Formula	Symmetry	System	Theory	Result
LaRhIrSi2	I-4m2	Ir-193 Moessbauer spectrometry	r2SCAN meta-GGA	Ir IS vs. Ir metal 0.07 mm/s
Ti3IrO	I4/mcm	Ir-193 Moessbauer spectrometry	r2SCAN meta-GGA	Ir IS vs. Ir metal 1.71 mm/s
Hf6IrSn	R-3	Ir-193 Moessbauer spectrometry	r2SCAN meta-GGA	Ir IS vs. Ir metal 1.70 mm/s
Ba12Ir2Au5	C2/m	193Ir Mössbauer spectrum	r2SCAN meta-GGA	Ir IS vs. Ir metal 3.23 mm/s
Y2IrTe	R3m	Ir-193 Moessbauer spectrometry	r2SCAN+rVV10	Ir IS vs. Ir metal 3.13 mm/s
Sm5Ir2	C2/c	Ir-193 Moessbauer spectrometry	r2SCAN meta-GGA	Ir IS vs. Ir metal 2.66 mm/s
LaYRhIr	F-43m	Ir-193 Moessbauer spectrometry	r2SCAN meta-GGA	Ir IS vs. Ir metal 2.19 mm/s; ΔE_Q(Ir) 0.00 mm/s
Sr2Mg6IrPt	Fm-3m	Ir-193 Moessbauer spectrometry	r2SCAN meta-GGA	Ir IS vs. Ir metal 0.91 mm/s; ΔE_Q(Ir) 0.00 mm/s
Y3Ir2Si2	Pbcm	Ir-193 Moessbauer spectrometry	r2SCAN meta-GGA	Ir IS vs. Ir metal 1.05 mm/s
LaMgIr	Pnma	Ir-193 Moessbauer spectrometry	r2SCAN meta-GGA	Ir IS vs. Ir metal 2.08 mm/s
Ta2IrPd6	C2/m	Ir-193 Moessbauer spectrometry	r2SCAN meta-GGA	Ir IS vs. Ir metal 0.79 mm/s
Sr13Ir2	P-1	Ir-193 Moessbauer spectrometry	r2SCAN meta-GGA	Ir IS vs. Ir metal 2.88 mm/s
Sc3Ir2	P-3m1	Ir-193 Moessbauer spectrometry	r2SCAN meta-GGA	Ir IS vs. Ir metal 2.31 mm/s
Mn5Ir	Amm2	Ir-193 Moessbauer spectrometry	r2SCAN meta-GGA	Ir IS vs. Ir metal 0.94 mm/s
Ir3Zn4	P6_3/m	Ir-193 Moessbauer spectrometry	r2SCAN meta-GGA	Ir IS vs. Ir metal -0.41 mm/s
ScRhIrZn	F-43m	Ir-193 Moessbauer spectrometry	r2SCAN meta-GGA	Ir IS vs. Ir metal 0.00 mm/s; ΔE_Q(Ir) 0.00 mm/s
La12Ir6In	Im-3	Ir-193 Moessbauer spectrometry	r2SCAN meta-GGA	Ir IS vs. Ir metal 2.58 mm/s
ZnNi2IrO6	R3	Ir-193 Moessbauer spectrometry	r2SCAN meta-GGA	Ir IS vs. Ir metal 0.27 mm/s
MgIr2B2	I4/mmm	193Ir Mössbauer spectrum	r2SCAN meta-GGA	Ir IS vs. Ir metal 0.42 mm/s